Computed values

NiCrBr4 (#7) by r²SCAN+U+rVV10 => density 4.76 g/cm³, signed distance to the hull of all other phases (positive above) 37 meV/atom
SrCd2Si2 (#139) by DFT (PBEsol) => density 5.582 g/cm³, mean nearest-neighbour (NN) spacing 2.710 Å, a-axis lattice constant 4.507 Å, unit-cell edge length c 10.80 Å, ⟨d⟩ from the Si site to its 5 NNs 2.646 Å
PbSb2F12 (Pa-3) by r2SCAN meta-GGA => density 5.23 g/cm³, crystal binding energy relative to isolated atoms 3.75 eV/atom
Heusler Ru2TiAl (#225) by r2SCAN meta-GGA => density 8.30 g/cm³, crystal binding energy relative to isolated atoms 6.05 eV/atom, DOS at EF 0.88 per eV per atom
Ba2CuUO6 (#87) by r²SCAN+rVV10 => density 7.63 g/cm³, signed distance to the hull of all other phases (positive above) -2 meV/atom, crystal binding energy relative to isolated atoms 6.06 eV/atom
TiCoIrPd (Pmmm) by r2SCAN meta-GGA => density 12.22 g/cm³, signed distance to the hull of all other phases (positive above) 66 meV/atom, crystal binding energy relative to isolated atoms 5.69 eV/atom, DOS at EF 0.40 per eV per atom
Lu3ScPb2Te2 (P4/mmm) by r2SCAN meta-GGA => density 9.23 g/cm³, crystal binding energy relative to isolated atoms 4.36 eV/atom, DOS at EF 0.255 per eV per atom
Lu3Ru9Be2B4 (P6/mmm) by r2SCAN meta-GGA => density 10.42 g/cm³, crystal binding energy relative to isolated atoms 6.08 eV/atom, DOS at EF 0.81 per eV per atom
Y4PdGa12 (#229) by r2SCAN meta-GGA => density 6.83 g/cm³, signed distance to the hull of all other phases (positive above) -2 meV/atom, crystal binding energy relative to isolated atoms 3.86 eV/atom, DOS at EF 0.19 per eV per atom
K3NaLi2(BO3)2 (#5) by DFT (PBE) => density 2.37 g/cm³, crystal binding energy relative to isolated atoms 4.72 eV/atom
ScZrTe2 (P-3m1) by r²SCAN+rVV10 => density 6.65 g/cm³, crystal binding energy relative to isolated atoms 4.93 eV/atom, DOS at EF 0.832 per eV per atom
Mg3FeAl9Si5 (#189) by DFT (PBE) => density 2.83 g/cm³, signed distance to the hull of all other phases (positive above) 6 meV/atom, crystal binding energy relative to isolated atoms 3.62 eV/atom, DOS at EF 0.24 per eV per atom
BaZn2BiSb (#62) by r²SCAN+D3 => density 7.06 g/cm³, signed distance to the hull of all other phases (positive above) 9 meV/atom, DOS at EF 0.01 per eV per atom
CrSi2-type WAl2 by r2SCAN meta-GGA => density 8.66 g/cm³, signed distance to the hull of all other phases (positive above) 162 meV/atom, crystal binding energy relative to isolated atoms 5.07 eV/atom, DOS at EF 0.73 per eV per atom
P2S19 (#146) by r²SCAN+D4 => density 1.76 g/cm³
BaOs2O6 (P-31m) by r2SCAN meta-GGA => density 7.42 g/cm³, crystal binding energy relative to isolated atoms 5.59 eV/atom
VCrP (#62) by r2SCAN meta-GGA => density 6.02 g/cm³, signed distance to the hull of all other phases (positive above) 18 meV/atom, crystal binding energy relative to isolated atoms 4.48 eV/atom, DOS at EF 0.78 per eV per atom
RuIr3B (#156) by r2SCAN meta-GGA => density 18.07 g/cm³, signed distance to the hull of all other phases (positive above) 73 meV/atom, crystal binding energy relative to isolated atoms 6.86 eV/atom, DOS at EF 0.65 per eV per atom
BiGa(BO3)2 (#148) by r2SCAN meta-GGA => density 6.21 g/cm³, signed distance to the hull of all other phases (positive above) 10 meV/atom, crystal binding energy relative to isolated atoms 5.62 eV/atom
Na2Sr3Si5 (#63) by DFT (PBE) => density 2.81 g/cm³, signed distance to the hull of all other phases (positive above) 41 meV/atom, crystal binding energy relative to isolated atoms 3.25 eV/atom, DOS at EF 0.23 per eV per atom
Pa2VO6 (#15) by r²SCAN+rVV10 => density 9.12 g/cm³, signed distance to the hull of all other phases (positive above) -15 meV/atom, crystal binding energy relative to isolated atoms 7.56 eV/atom
RbCrCl2 (#123) by r²SCAN+U => density 2.59 g/cm³, signed distance to the hull of all other phases (positive above) 301 meV/atom
HfSiTe (P4/nmm) by DFT (PBE) => density 7.95 g/cm³, signed distance to the hull of all other phases (positive above) -19 meV/atom, crystal binding energy relative to isolated atoms 5.17 eV/atom, DOS at EF 0.24 per eV per atom [experiment: density = 8.47 g/cm³ (calculated from lattice parameters)]
Ta2TiC3 (I4/mmm) by DFT (PBEsol) => density 11.60 g/cm³, mean nearest-neighbour (NN) spacing 2.162 Å, a-axis lattice constant 3.113 Å, unit-cell edge length c 13.17 Å, ⟨d⟩ from the Ti site to its 6 NNs 2.192 Å